r2SCAN + spin-orbit coupling run on LiHoS2 (No. 166), valence-band holes finished: max. power factor/τ (T = 300 K) = 9.3 ×10¹⁰ W/(m K² s), max. power factor/τ (T = 600 K) = 27 ×10¹⁰ W/(m K² s), max. power factor/τ (T = 900 K) = 53 ×10¹⁰ W/(m K² s)
WC run on La2Y3Ta2O12 (C2/m) (remark: doubtful: a missing or small moment may come from starting with too little spin, or none) finished: electronic density of states near the Fermi level (within about 0.4 eV) = 0.099 states/eV per atom
r2SCAN+rVV10 run on C12H18NiO4 (No. 2) finished: O 2p PDOS per atom integrated over occupied states = 4.6, O 2p-band center vs. VBM (occupied states) = -5.32 eV
r2SCAN+rVV10 run on Ba2GaAsO (No. 11), at 300 K finished: median free path of the heat carriers = 13 nm, median v_g of heat-carrying phonons = 1.8 km/s, median lifetime of the phonons responsible for heat conduction = 6.3 ps
r2SCAN + spin-orbit coupling run on PdPtS2 (No. 47), negative charge carriers (e⁻) (remark: The undoped crystal's own electrons and holes change the coefficient by 10 μV/K or more up to 10¹⁹ per cm³ at 300 K, up to 10²⁰ at 600 K and up to 10²⁰ at 900 K, and the second set's often at heavier doping and lower temperature too. Those values, of which some even have their sign reversed, hang on the gap, and on giving electrons and holes the same relaxation time. r2SCAN usually makes a gap too narrow. HSE06 gives these bands a gap of 0.96 eV) finished: thermoelectric power (TEP) at 600 K with doping of 1e+18 per cubic centimetre = 21 μV K⁻¹, thermoelectric power (TEP) at 600 K with doping of 1e+19 per cubic centimetre = -44 μV K⁻¹, thermoelectric power (TEP) at 600 K with doping of 1e+20 per cubic centimetre = -196 μV K⁻¹, thermoelectric power (TEP) at 600 K with doping of 1e+21 per cubic centimetre = -71 μV K⁻¹
r2SCAN + spin-orbit coupling run on Tl3BSe3 (No. 11) (remark: The undoped crystal's own electrons and holes change the coefficient by 10 μV/K or more up to 10¹⁸ per cm³ at 900 K, and the second set's often at heavier doping and lower temperature too. Those values hang on the gap, and on giving electrons and holes the same relaxation time. r2SCAN usually makes a gap too narrow. HSE06 gives these bands a gap of 1.10 eV) finished: intrinsic σ/τ at 600 K = 0.00085 ×10¹⁸ per Ω m s, intrinsic σ/τ at 900 K = 0.031 ×10¹⁸ per Ω m s
r2SCAN+rVV10 run on Sn2TeS6 (No. 162) finished: ΔE_hull = 38 meV atom⁻¹, cohesive energy = 3.41 eV/atom, density = 4.32 g/cm3, DFT+SOC formation energy = -0.301 eV/atom
r2SCAN run on PuGeF6 (No. 225) finished: E_f = -3.11 eV/atom
r2SCAN with HSE06's shift run on amorphous Ge27As18Te55 (remark: a learned potential made the glass) finished: refractive index at a wavelength of 1550 nm = 4.289
r2SCAN+rVV10 run on C12H16N3O2 (No. 15) finished: theoretical band gap E_g = 1.36 eV
vdW-DF2 run on Co2AlSi (No. 225), +0.8% biaxial strain in the (110) plane finished: electronic density of states near the Fermi level (within about 0.2 eV) = 0.341 states/eV per atom, average v_F = 5.427 10⁵ m/s, degree of spin polarisation around E_F = 48.70 %, largest atomic spin magnetic moment = 0.625 Bohr magnetons, strain energy per atom = 1.366 meV atom⁻¹, average in-plane stress (σ_xx + σ_yy)/2 (tensile > 0) = 2.322 GPa
HSE06 run on TiPdSi (No. 187) finished: theoretical band gap E_g = 0.00 eV